With VASP (PBEsol with hybrid band edges), we obtain for WS2 with 30% MoS2, doped with 10^20.7 cm⁻³ Nb and 10^18 cm⁻³ F, grown at 900 °C with anion share 1 and 10^−4 bar of hydrogen, annealed at 550 °C (remark: hydrogen from H2 or its compound with the anion, whichever gives it the lower chemical potential; an upper limit) a log10 concentration at the solubility limit (at./cm³) of 10.00.

Calculations on MgTe:Li (40% ZnTe, [Li] = 10^17.95 cm⁻³, growth temperature 1000 °C, anion share 1) with our DFT code (r2SCAN) yield a log10 concentration at the solubility limit (at./cm³) of 20.95 and a supersaturation of the dopant of -0.987 eV.

With HSE06 defect energies in mass action, we obtain for 10^17.8 cm⁻³ Be-doped GaSe from growth at 900 °C and anion share 1 a log10 concentration at the solubility limit (at./cm³) of 17.69 and a supersaturation of the dopant of 0.0409 eV.

With VASP (PBEsol with hybrid band edges), we obtain for MoTe₂:Ti (20% MoSe₂, [Ti] = 10^18.85 cm⁻³, growth temperature 760 °C, anion share 0.8) a log10 concentration at the solubility limit (at./cm³) of 19.13 and a supersaturation of the dopant of -0.106 eV.

Calculations on CuAlS2, doped with 10^17 cm⁻³ Zn, grown at 950 °C with anion share 1 and copper share 1 with HSE (33% exact exchange) defect energies with mass action yield a log10 concentration at the solubility limit (at./cm³) of 20.30 and a supersaturation of the dopant of -0.825 eV.

With HSE (33% exact exchange) defect energies with mass action, we obtain for 950 °C-grown CuAlS₂ + 10% CuGaS₂ alloy (anion share 1, Cu share 1, Zn dopant at 10^20.4 atoms/cm³) a log10 concentration at the solubility limit (at./cm³) of 20.33 and a supersaturation of the dopant of 0.0169 eV.

Calculations on diamond (C), doped with 10^18.5 cm⁻³ Be, grown at 1600 °C with our DFT code (r2SCAN) yield a log10 concentration at the solubility limit (at./cm³) of 12.06 and a supersaturation of the dopant of 3.23 eV.

Calculations on ZnSe, doped with 10^16 cm⁻³ Li, grown at 780 °C with anion share 1 and 10^−1 bar of hydrogen, annealed at 500 °C with HSE (33% exact exchange) defect and phase energies in mass action yield a log10 concentration at the solubility limit (at./cm³) of 19.83 and a supersaturation of the dopant of -1.06 eV.